Formula	Space group	Case	Functional	Remark	Result
orthorhombic calcium hafnium sulfide (CaHfS₃)	Pnma, No. 62	holes	r²SCAN+SOC	-	highest power factor over relaxation time (300 K) 8.1 ×10¹⁰ W/(m K² s); highest power factor over relaxation time (600 K) 21 ×10¹⁰ W/(m K² s); highest power factor over relaxation time (900 K) 34 ×10¹⁰ W/(m K² s)
tetragonal BiSr₂H	P4/nmm, No. 129	-	r²SCAN shifted to the HSE06 gap+SOC	-	calculated onset above band gap 0.43 eV; onset of direct absorption at 10 per μm 2.14 eV; direct absorption at 589 nm 8.8 per μm; efficiency of an ideal solar cell 0.5 μm thick by direct absorption 17.7 %
trigonal Zr₂YN₃	P3̄m1, No. 164	-	DFT-r2SCAN	-	energy of formation -1.96 eV/atom
Mg5In5Ga2	C2/m	-	DFT-r2SCAN	-	resistivity times mean free path along worst axis 13.5 ×10⁻¹⁶ Ω m²
Pmc2₁ ScAlN₂(010) [wurtzite (10-10)]/P3̄m1 La₂O₃(0001) interface	-	-	r²SCAN+rVV10 with HSE06 band edges	-	valence offset (film less substrate) 1.58 eV; conduction offset (film less substrate) 0.51 eV
Ni2ZrGa	P63/mmc	-	DFT-r2SCAN	-	mean interband ε2 from 800 to 2500 nm 23
W5S7Se3	-	sheet	HISS	-	calculated widest gap near the Fermi level 2.428 eV; calculated gap between filled and empty levels 2.428 eV
triclinic Bi₂S₆O₂₁	P1̄, No. 2	O vacancy (VO), lattice site 2i, frac. coords [0.23, 0.7, 0.03]	r²SCAN with HSE06 band edges	further charges may be stable	transition level above valence band (0/-1) 3.90 eV; transition level below conduction band (0/-1) 2.05 eV
trigonal C₈H₂I₃NO₄Pb	P3₁, No. 144	-	r²SCAN+rVV10	-	distance to the next valence band 0.00 eV
MgP2	P43212	-	r²SCAN+SOC	-	undoped conductivity over relaxation time (900 K) 0.00041 ×10¹⁸ per Ω m s
Ba2BN2H	Pnma	-	DFT-r2SCAN	-	quadrupole coupling size (H) 0.0045 MHz; highest NQR line (H) 0.0044 MHz
monoclinic BiAg₄Ca₂Ba₂Sb₃	Cm, No. 8	-	DFT-PBEsol	-	mean distance from the Ag site to its first shell of neighbours 2.913 Å
orthorhombic ordered ZnGa₂.₂₅Al₂.₇₅	Cmmm, No. 65	-	DFT-r2SCAN	-	unscreened plasma energy of free electrons 7.92 eV; least unscreened plasma energy over polarisations 7.14 eV; lowest plasmon 14.40 eV; plasmonic quality −ε1/ε2 at 633 nm 1.6; sunlight absorbed by an opaque piece 10 %; daylight through a 10 nm film 8 %
(001) monoclinic Ir₂Gd₅ surface	C2/c, No. 15	outermost layer GdIr, subsurface Gd	DFT-r2SCAN	-	tensile surface stress averaged over directions 0.9 N/m
rhombohedral NaRhC₂O₆	R3̄, No. 148	-	r²SCAN shifted to the HSE06 gap	-	refractive index at 589 nm (across c) 2.14; refractive index at 589 nm (along c) 1.73
(100) tetragonal Ni₅Pt₄ surface	I4/mmm, No. 139	slab thickness = 7.8 Å	PBEsol+DMFT	-	largest lasting moment of a d shell in the paramagnet 0.746 μB; largest instantaneous moment of a d shell 1.059 μB
triclinic VCuBi₂O₇	P1̄, No. 2	-	DFT-r2SCAN	-	shear modulus 34.8 GPa; Young's modulus 90.5 GPa; Poisson ratio 0.30; density 7.14 g/cm³; hydrostatic bulk modulus 64.2 GPa; universal anisotropy index 1.4
monoclinic Mn₂Sc₂C₃	C2/m, No. 12	-	DFT-r2SCAN	-	elastic constant (C44) 75.1 GPa; elastic constant (C55) 92.6 GPa; elastic constant (C66) 104 GPa; elastic constant (C15) -9.4 GPa; elastic constant (C25) 16.2 GPa; elastic constant (C35) 21.9 GPa
ZnSe2	P-421m	-	r²SCAN+rVV10	-	bulk modulus 28 GPa
rhombohedral Hf₄Te₃SeH₄I₄	R3m, No. 160	-	r²SCAN+D3(BJ)	-	mean electron mass 0.57 m_e
SrHfNi10	Pmmm	-	DFT-r2SCAN	-	magnetisation 0.29 T; spin polarisation at Fermi level -56 %
hexagonal WTeSe	P6₃mc, No. 186	-	r²SCAN+rVV10, without spin-orbit coupling, at 300 K	-	density-of-states mass of the electrons 1.63 mₑ; density-of-states mass of the holes 0.98 mₑ
CrNiRh2	I4/mmm	-	DFT-r2SCAN	-	states at the Fermi level 1.06 per eV per atom
trigonal Sn₄Ir	P3₁21, No. 152	at a temperature of 600 K	DFT-r2SCAN	metallic, and in good metals electrons carry most of the heat; the lattice part leaves out scattering by electrons, so may be too high	lattice thermal conductivity 1.6 W/(m K); isotopically pure lattice thermal conductivity 1.6 W/(m K); lattice thermal conductivity in 100 nm grains 1.1 W/(m K); lattice thermal diffusivity 0.88 mm²/s; isochoric heat capacity 1.76 MJ/(m³ K); heat capacity weighted anharmonic linewidth percent of frequency 3.2